First-principles data

| Compound | Space group | System | Theory | Remark | Result |
|---|---|---|---|---|---|
| Mg2SeS | Pna21 | (110) surface | r²SCAN | - | E_surf 0.57 J/m² |
| Y3Se4 | C2/m | - | r2SCAN+rVV10 | - | elastic tensor component C11 82.0 GPa; elastic tensor component C12 37.9 GPa; elastic tensor component C13 30.8 GPa; elastic tensor component C22 111 GPa; elastic tensor component C23 19.4 GPa; elastic tensor component C33 109 GPa |
| tetragonal VNi3(001) on top of fcc Cu(100), coincidence cell 2 | - | - | r2SCAN+rVV10 | - | work of separation 4.99 J/m²; shortest nearest-neighbor distance across the interface 2.52 Å; Φ(film) − Φ(substrate) 0.186 eV |
| NaSrP | P-62m | - | r²SCAN | - | magnetic moment 0.00 μB/atom |
| monoclinic Pb2IrF8 | C2/m, No. 12 | - | r²SCAN | - | depth of the other spin channel's band edge below the valence band maximum 0.30 eV; conduction band edge splitting ΔE_c between spin channels 1.67 eV |
| orthorhombic CsH2Te | Cmcm, No. 63 | - | r2SCAN+rVV10 | - | interband ε_2 at 3 eV 2.4; interband ε_2 at 5 eV 4.9 |
| cubic LiZrPdAl | P-43m, No. 215 | - | PET-OMat-S (machine-learned potential) | - | v_t (polycrystal) 2.802 km s⁻¹; Debye characteristic temperature from elastic data 367.3 K |
| tetragonal NbPt9Zn2 | P4/mmm, No. 123 | - | r²SCAN | - | unscreened Drude plasma frequency ħω_p 4.08 eV; smallest principal Drude plasma energy ħω_p 3.52 eV; solar-weighted absorptance of an optically thick sample 37 %; VLT (10 nm film) 10 %; spectral width of the indefinite-permittivity range 0.00 eV; absorptive part ε_2 of the interband dielectric function averaged from 800 to 2500 nm 39 |
| cubic potassium fluoride | Pm-3m, No. 221 | - | r²SCAN | - | Fröhlich α (electrons) 4.60; polaron binding energy for electrons 197 meV; polaron-renormalized electron effective mass 1.6 m0; mean polar LO phonon energy 40 meV |
| hexagonal NiPt5 | P-62m, No. 189 | - | r²SCAN | - | DOS at the Fermi level 1.12 per eV per atom |
| monoclinic hafnium(IV) selenite | P21/c, No. 14 | - | r²SCAN | - | elastic tensor component C11 90.8 GPa; elastic tensor component C12 43.7 GPa; elastic tensor component C13 26.6 GPa; elastic tensor component C22 98.9 GPa; elastic tensor component C23 42.1 GPa; elastic tensor component C33 50.3 GPa |
| monoclinic MnVO4 | Pc, No. 7 | - | HSE06 | - | largest absolute integrated magnetization in any Mn atomic sphere 3.31 μB; largest absolute integrated magnetization in any V atomic sphere 0.13 μB |
| tetragonal Li2Cu | I4/mmm, No. 139 | - | PBEsol | - | resistivity ρ at 300 K 8.4 μΩ cm |
| tetragonal Ti2Pt2Cu2InAl | P-4m2, No. 115 | - | r²SCAN | - | interband ε_2 at 0.5 eV 1.7; interband ε_2 at 0.75 eV 3.0; interband ε_2 at 1 eV 35; interband ε_2 at 1.25 eV 43; interband ε_2 at 1.5 eV 31; interband ε_2 at 2 eV 19 |
| orthorhombic ScGa2 | Cmmm, No. 65 | - | r²SCAN | - | lightness in the CIE L*a*b* color space 82; a* coordinate in CIELAB color space 1; CIELAB b* (+ yellow, − blue) 2; C* value in CIELAB color space 2 |
| orthorhombic Pr6N3S4Cl | Pnma, No. 62 | - | r2SCAN shifted to the HSE06 gap | 4f levels left out | calculated absorption onset relative to the band gap 0.10 eV; lowest photon energy with direct absorption coefficient α_dir ≥ 10 μm⁻¹ 3.34 eV; α at 589 nm (direct transitions only) 1.1 per μm; ideal solar cell efficiency for a 0.5 μm thick absorber with direct absorption only 19.7 % |
| orthorhombic Ba2SrO3 | Cmcm, No. 63 | pressurized to 3 GPa | r²SCAN | - | wavenumber of the lowest-lying optical phonon at the Brillouin zone centre (negative if imaginary) 92.31 1/cm; mean high-frequency relative permittivity 4.091; directionally averaged long-wavelength refractive index 2.022 |
| orthorhombic LaNdIn2O2 | Imma, No. 74 | - | PBEsol | - | magnetic moment 0.54 μB/atom |
| trigonal FeRh2O6 | P-31m, No. 162 | - | r2SCAN+U | - | m(Fe) 3.95 μB; m(Rh) -0.58 μB; m(O) -0.13 μB |
| triclinic C7H6IN3O4S2 | P1, No. 1 | - | r2SCAN+D3(BJ)-ATM | doubtful | m_h* (harmonic average over directions) 4.128 m0 |
| Hg3Te2Se | C2 | - | HSE06 | - | calculated smallest direct band-gap energy E_g,dir 1.15 eV |
| tetragonal LaYAl2 | P4/mmm, No. 123 | - | r²SCAN | - | unit cell dimension a 3.718 Å; c-axis length 7.382 Å; theoretical density 4.585 g/cc; mean distance to the closest neighbouring atom 3.162 Å |
| CaAu2AgZn2 | P-3m1 | -3% biaxial strain in the (0001) plane | PBEsol | - | wavenumber of the lowest-lying optical phonon at the Brillouin zone centre (negative if imaginary) 63.37 1/cm |
| triclinic PdAuF5 | P-1, No. 2 | (01-1) slab, F termination above F and PdAuF, from the bulk band edges | HSE06 | - | valence band maximum below the vacuum level 8.25 eV |